Computed values

crystal & theory & result \\
\hline
P43212 Y2Ge2O7(001) on Cmcm InI(010) & r²SCAN+rVV10 & minimum distance across the interface d_min 2.22 Å \\
cubic TaC(100)/rhombohedral AlF3(01-12) interface & r²SCAN+rVV10 & minimum distance across the interface d_min 2.26 Å; interface dipole (ID) -0.561 eV \\
body-centered tetragonal Pa(110)/hexagonal MoS2(0001) interface & r²SCAN+rVV10 & minimum distance across the interface d_min 2.78 Å; interface dipole (ID) -1.23 eV \\
P63/mmc Cr2AlC(0001) on I4/m Ga2Te5(121) & r²SCAN+rVV10 & minimum distance across the interface d_min 2.49 Å; interface dipole (ID) -0.35 eV \\
cubic LuPd(110)/rhombohedral KPrTe2(10-14) interface & r²SCAN+rVV10 & minimum distance across the interface d_min 3.03 Å; interface dipole (ID) 0.27 eV \\
tetragonal TaMoN(001)/tetragonal SrAu2O4(101) interface & r²SCAN+rVV10 & minimum distance across the interface d_min 1.81 Å; interface dipole (ID) -1.35 eV \\
Pm-3m ThRh3(100) on C2/m As2Te3(100) & r²SCAN+rVV10 & minimum distance across the interface d_min 2.32 Å; interface dipole (ID) 0.38 eV \\
Fm-3m TiN(100) on Pnma GeSe(100) & r²SCAN+rVV10 & minimum distance across the interface d_min 2.83 Å; interface dipole (ID) -0.98 eV \\
I4/mmm TiAl3(101) on C2/c SrGa4O7(100) & r²SCAN+rVV10 & minimum distance across the interface d_min 1.78 Å; interface dipole (ID) -0.454 eV \\
sulvanite-type Cu3TaTe4(110)/cubic HfO2(110) interface & r²SCAN+rVV10 & minimum distance across the interface d_min 2.00 Å \\
hexagonal C(0001)/tetragonal InGaSb2(100) [zincblende (110)] interface & r²SCAN+rVV10 & minimum distance across the interface d_min 3.66 Å; interface dipole (ID) -0.21 eV \\
zinc-blende AgI(100)/tetragonal InGaSb2(001) [zincblende (100)] interface, coincidence cell 4 & r²SCAN+rVV10 & closest atomic contact across the interface 2.66 Å \\
CsCl-type PrMg(110)/cubic SrTiO3(110) interface, coincidence cell 3 & r²SCAN+rVV10 & minimum distance across the interface d_min 2.03 Å; interface dipole (ID) -0.448 eV \\
Pmn21 WTe2(001) on P-1 HfZrO4(110) [baddeleyite (110)] & r²SCAN+rVV10 & minimum distance across the interface d_min 2.91 Å; interface dipole (ID) -0.156 eV \\
tetragonal TaRu(101)/low-BaSi2O5(100) interface & r²SCAN+rVV10 & minimum distance across the interface d_min 2.16 Å; interface dipole (ID) 4.40 eV \\
rhombohedral B13C2(0001)/orthorhombic InGaN2(010) [wurtzite (10-10)] interface & r²SCAN+rVV10 & minimum distance across the interface d_min 1.47 Å \\